We ran r²SCAN on LiLaF4 (Amm2) and found that its magnetic moment per atom is 0.00 μB per atom.
We ran r²SCAN on Ba2Nb3O9Ta2 (P4/mmm, No. 123) and found that its magnetic moment per atom is 0.00 μB per atom.
We ran r²SCAN on NaZnBi (P63mc) and found that its magnetic moment per atom is 0.00 μB per atom.
When AlF6LiRb2 (Fm-3m, No. 225) is calculated with r²SCAN, the magnetic moment per atom is 0.00 μB per atom.
When Au2Te2Tl (I4/mmm, No. 139) is calculated with r²SCAN, the magnetic moment per atom is 0.00 μB per atom.
We ran r²SCAN on antifluorite lithium sulfide (Fm-3m, No. 225) and found that its magnetic moment per atom is 0.00 μB per atom.
We ran r²SCAN on Co2Ge2Li3 (R-3m, No. 166) and found that its magnetic moment per atom is 0.00 μB per atom.
When HgO3Ta (R-3, No. 148) is calculated with r2SCAN+U, the magnetic moment per atom is 0.00 μB per atom.